Calculated properties

When Mg₂ZrGeN₄ (Pmn2₁) is calculated with DFT (PBEsol), the cell volume (16 atoms) is 205.1 Å³. We ran DFT (PBE) on Ga₂B₂N₃P (Cm) and found that its cell volume (Z = 2) is 166.1 Å³. We ran EAM (force field) on MoFe₃ (Pmmn) (remark: doubtful: it relaxed to a cell whose proportions differ from the given one's by over 8%) and found that its cell volume is 98.73 Å³, its number of formula units Z is 2 and its volume per atom is 12.34 Å³. When SbH (Ama2) is calculated with rev-vdW-DF2, the cell volume is 166.1 Å³, the number of formula units Z is 4 and the volume per atom is 20.77 Å³. We ran DFT (PBEsol) on MgCdO₂ (R3m) and found that its cell volume (hexagonal axes) is 166.8 Å³ and its number of formula units Z is 3. We ran r²SCAN+D3(BJ) on Cs3KH4 (Pm-3m) and found that its cell volume is 238.1 Å³ and its number of atoms in the cell is 8. We ran r2SCAN meta-GGA on Zr₅Rh₃S (P6₃/mcm) and found that its cell volume is 331.6 Å³ and its number of formula units Z is 2. When Sn4Ge3C (Cm) is calculated with DFT (PBEsol), the cell volume is 398.2 Å³, the number of atoms in the cell is 16 and the volume per atom is 24.89 Å³.